Calculated properties

With DFT (LDA), we obtain for SnGeSi2O8 (space group No. 5) a cell volume of 330.7 Å³, a number of formula units Z of 2 and a volume per atom of 13.78 Å³.
With optB86b-vdW, we obtain for UNi2B2C (space group No. 139) a cell volume of 126.9 Å³ and a number of atoms in the cell of 12.
Calculations on Y3Ag2Al (space group No. 123) with SCAN+rVV10 yield a cell volume (Z = 1) of 139.4 Å³.
Calculations on trigonal Cs3Sb2Cl9 (space group No. 150) with DFT-PBE yield a cell volume (14 atoms) of 507.4 Å³ and a volume per atom of 36.24 Å³.
With PET-OMAD-S+D3(BJ) (machine-learned potential), we obtain for Ga4N3P (space group Imm2) a cell volume (16 atoms) of 209.4 Å³.
With DFT-r2SCAN, we obtain for CuCoSnSe4 (space group No. 74) a cell volume (28 atoms) of 584.9 Å³ and a volume per atom of 20.89 Å³.
Calculations on YLuV2O8 (space group No. 119) with DFT (LDA) yield a cell volume of 297.9 Å³, a number of formula units Z of 2 and a volume per atom of 12.41 Å³.
With SevenNet-0+D3(BJ) (machine-learned potential), we obtain for KI (space group Fm-3m) a cell volume of 346.0 Å³, a number of atoms in the cell of 8 and a volume per atom of 43.24 Å³.
Calculations on AgHg2InTe4 (space group No. 121) with HSE06+D3 yield a cell volume of 526.1 Å³ and a number of formula units Z of 2.
With PET-OMat-S (machine-learned potential), we obtain for AuSn2Sb (space group R-3m) a cell volume (hexagonal axes, Z = 3) of 318.1 Å³ and a volume per atom of 26.51 Å³.
With r2SCAN+rVV10, we obtain for C3H6F3O3SSe2 (space group No. 2) a cell volume (Z = 2) of 440.3 Å³.
With DFT-PBEsol, we obtain for Ta5In3 (space group Cmmm) a cell volume of 297.2 Å³ and a number of atoms in the cell of 16.
With Tersoff (force field), we obtain for hexagonal-diamond Ge a cell volume of 90.50 Å³, a number of atoms in the cell of 4 and a volume per atom of 22.63 Å³.
With DFT-r2SCAN, we obtain for ThOS (space group P4/nmm) a cell volume (6 atoms) of 107.2 Å³ and a volume per atom of 17.86 Å³.
Calculations on NbReO4Cl4 (space group No. 5) with r2SCAN+rVV10 yield a cell volume of 419.0 Å³ and a number of formula units Z of 2.
Calculations on LiNbO3 (space group C2/m) with SevenNet-l3i5 (machine-learned potential) yield a cell volume (Z = 8) of 501.8 Å³.
With rVV10, we obtain for Fe3SiTe2 (space group No. 194) a cell volume (12 atoms) of 229.0 Å³.
Calculations on Pb2Zn3SeTe4 (space group No. 44) with DFT (LDA) yield a cell volume (20 atoms) of 633.5 Å³.
With DFT-PBEsol, we obtain for Sc2YN3 (space group No. 139) a cell volume (12 atoms) of 147.8 Å³ and a volume per atom of 12.32 Å³.
With DFT-PBEsol, we obtain for VRhSb (space group No. 216) a cell volume (Z = 4) of 216.1 Å³.
With DFT-PBEsol, we obtain for LaAlS3 (space group No. 221) a cell volume of 98.73 Å³ and a number of atoms in the cell of 5.
With DFT-r2SCAN, we obtain for ZnGaAlO4 (space group No. 74) a cell volume (Z = 4) of 277.4 Å³.
Calculations on ZrWAl6 (space group No. 123) with DFT-PBEsol yield a cell volume (8 atoms) of 127.2 Å³.
With rVV10, we obtain for C8H10P2 (space group No. 14) a cell volume of 430.1 Å³ and a number of formula units Z of 2.